DFT results

Task: estimate the anisotropic Eliashberg theory in r2SCAN result for B1 NbC.
Answer: anisotropic Eliashberg T_c (r2SCAN) 16.8 K
In experiments on it, the superconducting temperature is 10.3 K.

Q: What does r2SCAN give for HfSiO4 (I41/amd)?
A: The r2SCAN gap without SOC is 6.00 eV.
In experiments on HfSiO4 (amorphous), the band gap is 6.0 eV.